Computed values

## 4H-SiC, B atom occupying a C lattice site (B(C)), 2a site at (0, 0, 0.19)
r²SCAN with HSE06 band edges results
full width at half maximum of the emission band at 300 K for electron capture at charge 0: 0.34 eV

## chalcopyrite BeSiAs2 [I-42d, #122], missing As atom (v(As))
r²SCAN with HSE06 band edges results
full width at half maximum of the emission band at 300 K for electron capture at charge +1: 0.27 eV

## InAlSb2 [R3m], O on Sb's site, site 3a at 0 0 0.62
r²SCAN+rVV10 with HSE06 band edges results
full width at half maximum of the emission band at 300 K for electron capture at charge +1: 0.20 eV

## BN [F-43m], B on N's site
hybrid DFT (HSE06) results
full width at half maximum of the emission band at 300 K for electron capture at charge 0: 0.85 eV

## MgZn7O8 [Cm, #8], interstitial O (O(i))
r²SCAN with HSE06 band edges results
remark: further charges may be stable
full width at half maximum of the emission band at 300 K for electron capture at charge +1: 0.58 eV

## Sb4Se3S3 [Pmc21, #26], interstitial S (S(i))
r²SCAN+rVV10 with HSE06 band edges results
full width at half maximum of the emission band at 300 K for electron capture at charge +2: 0.24 eV